## WZ AlAs
DFT-PBE results
unit cell volume (Z = 2): 94.34 Å³

## Sr2Ni3P4 in P-4m2
DFT (r2SCAN) results
unit cell volume: 149.8 Å³
number of formula units Z: 1

## TlCdF2Br in P4mm, tetragonal
r2SCAN+rVV10 results
volume of the unit cell (5 atoms): 117.9 Å³

## VTaAl6 in P4/mmm, tetragonal
MS-PBEl results
conventional cell volume: 122.3 Å³
number of formula units Z: 1

## zinc-blende GaAs
DFT-PBEsol results
cell volume V: 181.3 Å³
number of atoms in the cell: 8
volume per atom: 22.66 Å³

## CuO in C2/m, monoclinic
OFR2 results
volume of the conventional unit cell (Z = 4): 78.80 Å³

## L12 TiNi3 in Pm-3m
PET-OMat-S (machine-learned potential) results
cell volume V: 46.66 Å³
number of atoms in the cell: 4

## Au2Al in P63/mmc, hexagonal
PBE+D4 results
volume of the unit cell: 98.14 Å³
number of atoms in the cell: 6

## SrLaPt2P2 in P-3m1, trigonal
vdW-DF3-opt2 results
unit cell volume: 128.2 Å³
number of formula units Z: 1

## Be2MoI2Cl5 in Pc, monoclinic
r2SCAN+U results
cell volume (20 atoms): 606.6 Å³

## WSiO5 in P4/n
DFT (r2SCAN) results
volume of the conventional unit cell (Z = 2): 168.0 Å³
volume per atom: 12.00 Å³

## LaAgSb2 in P4/nmm, tetragonal
DFT-PBEsol results
unit cell volume (8 atoms): 204.2 Å³

## BeMg3Se4 in I-42m
PET-MAD-S 1.6 (machine-learned potential) results
conventional cell volume: 380.5 Å³
number of formula units Z: 2

## TiNbGe2 in Pmm2, orthorhombic
DFT-PBE results
unit cell volume (4 atoms): 66.85 Å³

## TaAsS in P4/nmm, tetragonal
MACE-MPA-0 (machine-learned potential) results
volume of the conventional unit cell: 98.70 Å³
number of atoms in the cell: 6

## ScAlBN3 in P3m1, trigonal
MACE-MPA-0 (machine-learned potential) results
unit cell volume (Z = 1): 61.46 Å³